Simulation summary

[WC] Ni2 Ta1 (Fd3̄m): density of states within about 0.2 eV of the Fermi energy = 1.421 states/eV per atom
[AM05] epsilon-Fe, shear strain of +2.4% between the [112̄0] and [11̄00] directions: density of states within about 0.2 eV of the Fermi energy = 1.183 states/eV per atom, average Fermi velocity = 3.661 10⁵ m/s
[HISS] Ni3 Sn2 (R3̄m), (101̄1)-oriented surface, 4.4 Å thin film: density of states within about 0.2 eV of the Fermi energy = 0.657 states/eV per atom
[DFT-HSE06] Au4 Cu1 (I4/mmm), (101)-oriented surface, 11.3 Å thin film: density of states within about 0.2 eV of the Fermi energy = 0.279 states/eV per atom